Crystal	Space group	Functional	Result
PrCdGa	P-62m	r2SCAN meta-GGA	DOS at EF 0.13 per eV per atom
MgScS2	R-3m	SCAN	atomic volume 17.7 Å³ per atom